Computed values

Calculations on Mg$_{3}$Sb$_{2}$ [Fdd2] with r2SCAN+rVV10 yield an average Mg Bader charge of 1.55 e and an average Sb Bader charge of -2.33 e.
Calculations on rock-salt BiNd with r2SCAN+rVV10 yield an average Nd Bader charge of 1.55 e and an average Bi Bader charge of -1.55 e.
With DFT-r2SCAN, we obtain for alpha-EuB$_{3}$O$_{6}$ an average Eu Bader charge of 2.23 e, an average B Bader charge of 2.44 e and an average O Bader charge of -1.59 e.
With r2SCAN+U, we obtain for Mn$_{3}$O$_{2}$F$_{6}$ [Pc] an average Mn Bader charge of 2.05 e, an average O Bader charge of -1.06 e and an average F Bader charge of -0.67 e.
Calculations on GaTi$_{6}$C [R$\bar{3}$] with DFT-r2SCAN yield an average Ti Bader charge of 0.67 e, an average Ga Bader charge of -1.60 e and an average C Bader charge of -2.39 e.
Calculations on SrPb5Te6 [C2/m] with r2SCAN+rVV10 yield an average Sr Bader charge of 1.46 e, an average Pb Bader charge of 0.78 e and an average Te Bader charge of -0.90 e.
With DFT-r2SCAN, we obtain for VYS$_{3}$ [Pnma] an average Y Bader charge of 2.04 e, an average V Bader charge of 1.54 e and an average S Bader charge of -1.19 e.
Calculations on RhLaC$_{2}$ [Amm2] with DFT-r2SCAN yield an average La Bader charge of 1.75 e, an average Rh Bader charge of -0.21 e and an average C Bader charge of -0.77 e.
Calculations on Au$_{3}$RhMg$_{6}$ [P2$_{1}$/m] with DFT-r2SCAN yield an average Mg Bader charge of 1.55 e, an average Rh Bader charge of -2.94 e and an average Au Bader charge of -2.12 e.
Calculations on SnScCuS$_{3}$ [Cmcm] with DFT-r2SCAN yield an average Cu Bader charge of 0.43 e, an average Sc Bader charge of 1.84 e, an average Sn Bader charge of 1.17 e and an average S Bader charge of -1.15 e.
Calculations on FeEu$_{2}$H$_{6}$ [Fm$\bar{3}$m] with DFT-r2SCAN yield an average Eu Bader charge of 1.44 e, an average Fe Bader charge of 0.39 e and an average H Bader charge of -0.55 e.
Calculations on K$_{3}$HCl$_{2}$ [Immm] with r2SCAN+rVV10 yield an average K Bader charge of 0.83 e, an average H Bader charge of -0.79 e and an average Cl Bader charge of -0.85 e.
With DFT-r2SCAN, we obtain for Nb$_{2}$C [P$\bar{3}$m1] an average Nb Bader charge of 0.93 e and an average C Bader charge of -1.87 e.
With DFT-r2SCAN, we obtain for Ga$_{3}$AgCa$_{2}$ [Cm] an average Ca Bader charge of 1.37 e, an average Ag Bader charge of -0.89 e and an average Ga Bader charge of -0.61 e.
With DFT-r2SCAN, we obtain for SrPd11Si [C2/m] an average Sr Bader charge of 1.44 e, an average Pd Bader charge of -0.23 e and an average Si Bader charge of 1.06 e.
Calculations on Sc2RhIrIn4 [Amm2] with DFT-r2SCAN yield an average Sc Bader charge of 1.58 e, an average Rh Bader charge of -1.44 e, an average Ir Bader charge of -1.78 e and an average In Bader charge of 0.02 e.
With r2SCAN+rVV10, we obtain for Au2In2Se3S [C2] an average Au Bader charge of 0.04 e, an average In Bader charge of 1.17 e, an average Se Bader charge of -0.57 e and an average S Bader charge of -0.69 e.
With DFT-r2SCAN, we obtain for Fe2Co7Ni [C2/m] an average Fe Bader charge of 0.21 e, an average Co Bader charge of -0.03 e and an average Ni Bader charge of -0.18 e.
With r2SCAN+rVV10, we obtain for La6PtSe5 [C2/m] an average La Bader charge of 1.58 e, an average Pt Bader charge of -2.11 e and an average Se Bader charge of -1.47 e.
Calculations on AuAgSc$_{3}$ [Cmcm] with DFT-r2SCAN yield an average Sc Bader charge of 1.27 e, an average Ag Bader charge of -1.47 e and an average Au Bader charge of -2.11 e.
With r2SCAN+rVV10, we obtain for C$_{9}$H$_{7}$N$_{5}$ [P$\bar{1}$] an average C Bader charge of 0.26 e, an average H Bader charge of 0.11 e and an average N Bader charge of -0.61 e.
With r2SCAN+U, we obtain for Mn$_{3}$ClF$_{5}$ [Cmmm] an average Mn Bader charge of 1.63 e, an average Cl Bader charge of -0.73 e and an average F Bader charge of -0.83 e.
With r2SCAN+rVV10, we obtain for Cu$_{3}$SrBa [P3m1] an average Ba Bader charge of 0.82 e, an average Sr Bader charge of 0.66 e and an average Cu Bader charge of -0.49 e.
With DFT-r2SCAN, we obtain for Sc3RuGa3Ge2 [P-62m] an average Sc Bader charge of 1.54 e, an average Ru Bader charge of -1.38 e, an average Ga Bader charge of -0.06 e and an average Ge Bader charge of -1.54 e.
Calculations on AmKSe$_{2}$ [R$\bar{3}$m] with r2SCAN+rVV10 yield an average K Bader charge of 0.80 e, an average Am Bader charge of 1.65 e and an average Se Bader charge of -1.22 e.
Calculations on La5B4N9 [Pbcm] with DFT-r2SCAN yield an average La Bader charge of 1.96 e, an average B Bader charge of 2.19 e and an average N Bader charge of -2.06 e.
Calculations on In$_{7}$AuCa$_{2}$ [P$\bar{4}$m2] with DFT-r2SCAN yield an average Ca Bader charge of 1.43 e, an average Au Bader charge of -1.09 e and an average In Bader charge of -0.25 e.
Calculations on SnIn$_{2}$Ca$_{3}$ [Cmmm] with DFT-r2SCAN yield an average Ca Bader charge of 1.32 e, an average In Bader charge of -1.14 e and an average Sn Bader charge of -1.66 e.
Calculations on SnBa$_{4}$I$_{4}$ [C2/m] with r2SCAN+rVV10 yield an average Ba Bader charge of 1.35 e, an average Sn Bader charge of -2.14 e and an average I Bader charge of -0.81 e.
With DFT-r2SCAN, we obtain for GaPdIrSc [F$\bar{4}$3m] an average Sc Bader charge of 1.62 e, an average Ir Bader charge of -1.42 e, an average Pd Bader charge of -0.67 e and an average Ga Bader charge of 0.47 e.
With DFT-r2SCAN, we obtain for Zn$_{4}$Pd$_{2}$Ir [I4/mmm] an average Ir Bader charge of -0.94 e, an average Pd Bader charge of -0.48 e and an average Zn Bader charge of 0.47 e.
Calculations on AlZnSc [Imma] with DFT-r2SCAN yield an average Sc Bader charge of 1.40 e, an average Zn Bader charge of -1.21 e and an average Al Bader charge of -0.19 e.